## scheelite-type calcium molybdenum oxide (101) surface (No. 88), 4.7 Å film
AM05 results
CBM depth below vacuum: 2.41 eV

## tetragonal GaMg2AgS4 (No. 121), holes
HSE06+SOC results
Seebeck coefficient S at T = 300 K and doping concentration 1e+18 cm⁻³: 737 uV/K
Seebeck coefficient S at T = 300 K and doping concentration 1e+19 cm⁻³: 539 uV/K
Seebeck coefficient S at T = 300 K and doping concentration 1e+20 cm⁻³: 343 uV/K
Seebeck coefficient S at T = 300 K and doping concentration 1e+21 cm⁻³: 161 uV/K

## orthorhombic nickel disulphide (No. 58)
r²SCAN shifted to the HSE06 gap results
static refractive index n(0): 3.07
clamped-ion dielectric permittivity ε(∞): 9.43
refractive index at 589 nm: 3.52
birefringence in the long-wavelength limit: 0.407
Δn(589 nm): 0.401
threshold energy for direct absorption of 1 per micrometer: 2.07 eV

## YAg6Al6 (Immm)
DFT (r2SCAN) results
hyperbolic spectral bandwidth Δ(ħω): 0.00 eV
mean ε2 over 800–2500 nm (interband only, no Drude term): 34

## orthorhombic Cu2Se3 (No. 43)
hybrid DFT (HSE06) results
calculated band gap E_g: 0.00 eV

## monoclinic Ga2Cu2TeS3 (No. 5)
DFT (r2SCAN) results
C44: 47.5 GPa
C55: 32.2 GPa
C66: 48.6 GPa
C15: -13.3 GPa
C25: 0.6 GPa
C35: 13.7 GPa

## monoclinic AuRhMg4 (No. 12)
DFT (r2SCAN) results
B_0: 68 GPa

## tetragonal Cu2MgGeSe4 (No. 121), -3% uniaxial strain along [001]
MVS results
calculated band gap E_g: 1.11 eV

## trigonal Al2Co2Si (No. 164), +2% uniaxial strain along [0001]
hybrid DFT (HSE06) results
calculated band gap E_g: 0.00 eV

## cubic PdBiTe (No. 198)
r²SCAN+rVV10 results
pressure coefficient of the highest-frequency mode: 4.4 cm-1/GPa
Grüneisen parameter of the highest-frequency mode: 2.30
smallest Gruneisen parameter of phonon modes at 50 cm-1 and above: -0.2
incompressibility: 85 GPa

## SrMg3Ag2 (P6/mmm)
DFT (r2SCAN) results
electrical resistivity at 300 K: 10.4 μΩ cm

## trigonal WScYO6 (No. 163)
DFT (r2SCAN) results
average Bader charge of Y: 2.35 e
average Bader charge of Sc: 2.10 e
average Bader charge of W: 3.15 e
average Bader charge of O: -1.27 e

## tetragonal K7O2BrCl2 (No. 139)
r²SCAN+rVV10 results
electron occupation of the 3p subshell per chlorine atom: 5.8
occupied Cl 3p band center relative to the valence band maximum: -4.36 eV

## hieratite (potassium silicofluoride), electrons
r²SCAN+SOC results
Seebeck coefficient S at T = 900 K and doping concentration 1e+18 cm⁻³: -563 uV/K
Seebeck coefficient S at T = 900 K and doping concentration 1e+19 cm⁻³: -366 uV/K
Seebeck coefficient S at T = 900 K and doping concentration 1e+20 cm⁻³: -179 uV/K

## orthorhombic InLiCs2Sb2 (No. 72)
r²SCAN+rVV10 results
m_e*[100]: 0.34 m₀
electron effective mass along c: 0.48 m₀
electron effective mass along b: 1.6 m₀

## cubic Co6MoTi (No. 225)
DFT (r2SCAN) results
mass per unit volume: 9.269 g/cm³
average nearest-neighbor distance ⟨d_NN⟩: 2.507 angstrom
lattice parameter a: 7.090 angstrom
average nearest-neighbor distance at the 12-coordinate Mo site: 2.507 angstrom

## monoclinic CoMgBr4 (No. 12)
r²SCAN+U+rVV10 results
distance to the convex hull: 4 meV per atom
mass per unit volume: 4.35 g/cm³

## La3AgZn2 (P4/mmm)
DFT (r2SCAN) results
La 5d PDOS at E_F (states/eV/La atom): 1.35
La 4f PDOS at E_F (states/eV/La atom): 0.11
Ag 4d PDOS at E_F (states/eV/Ag atom): 0.058
Zn 3d PDOS at E_F (states/eV/Zn atom): 0.021

## Ca1.5Bi0.5Ru2O7 (Fd-3m), random alloy
DFT (r2SCAN) results
mean abs. μ_spin in Ru spheres: 1.26 μB

## tetragonal Mn6GePo4 (No. 85)
r²SCAN+rVV10 results
B_0: 28 GPa

## Hf5Si3(10-10) [P63/mcm]/HfSiO4(101) [I41/amd] interface
r²SCAN+rVV10 results
remark: this method failed a lab check: work of separation
W_sep: 2.26 J m-2

## monoclinic ZnMgBa (No. 14)
DFT (r2SCAN) results
(ρλ)_max (worst transport axis): 43.5 ×10⁻¹⁶ Ω m²

## orthorhombic manganese aluminum (No. 51)
DFT (r2SCAN) results
optical reflectivity R at 450 nm: 50 %
optical reflectivity R at 550 nm: 54 %
optical reflectivity R at 633 nm: 60 %
optical reflectivity R at 650 nm: 59 %

## beta-magnesium pyrovanadate, native Mg interstitial (Mg(i)), in the growth that favours it most
r²SCAN with HSE06 band edges results
remark: further charges may be stable
ΔE_f(q = +2) with the Fermi energy at the VBM: -3.95 eV
ΔE_f(q = +1) with the Fermi energy at the VBM: -1.24 eV
ΔE_f(q = 0) with the Fermi energy at the VBM: 2.21 eV

## triclinic ScPSe3S (No. 2), Cr-on-Sc substitution (CrSc), in the growth that favours it most
r²SCAN+rVV10 with HSE06 band edges results
ΔE_f(q = +2) with the Fermi energy at the VBM: 0.69 eV
ΔE_f(q = +1) with the Fermi energy at the VBM: 0.30 eV
ΔE_f(q = 0) with the Fermi energy at the VBM: 0.58 eV

## Sr2ZnCdO2Te2 (Cm)
PBEsol+D3 results
remark: doubtful: it includes the strain energy of another functional's geometry
heat of formation: -1.54 eV/atom

## triclinic HgC3NH4Cl2 (No. 2)
r²SCAN+rVV10 shifted to the HSE06 gap results
static refractive index n(0): 1.83
clamped-ion dielectric permittivity ε(∞): 3.36
refractive index at 589 nm: 1.87
birefringence in the long-wavelength limit: 0.154
Δn(589 nm): 0.172
reciprocal dispersive power: 28

## rhombohedral copper chromium disulfide (No. 160)
GW (G0W0@r²SCAN) results
quasiparticle weight at the valence band maximum: 0.71
Z(CBM): 0.69

## SiO2(100) [P41212]/KNdTe2(10-14) [R-3m] interface
r²SCAN+rVV10 results
d_min (film–substrate): 2.13 angstrom

## tetragonal TiHf4N5 (No. 87)
DFT (r2SCAN) results
electric field gradient V_zz at Hf: -0.80 ×10²¹ V/m²
asymmetry parameter η of the Hf EFG tensor: 0.56
absolute value of eQV_zz/h at the hafnium nucleus: 65.5 MHz
highest pure quadrupole resonance frequency of hafnium: 13.6 MHz
electric field gradient V_zz at Ti: 1.31 ×10²¹ V/m²
asymmetry parameter η of the Ti EFG tensor: 0.00

## monoclinic K2Na4I5Cl (No. 12), +2.4% shear strain between [010] and [001]
hybrid DFT (HSE06) results
remark: doubtful: the differences between the cells may be largely numerical noise or rounding
calculated smallest direct gap: 4.505 eV

## ZrNiCuAl (P-3m1)
DFT (r2SCAN) results
C11: 259 GPa
C12: 99.8 GPa
C13: 93.0 GPa
C33: 241 GPa
C44: 68.5 GPa
C14: -12.8 GPa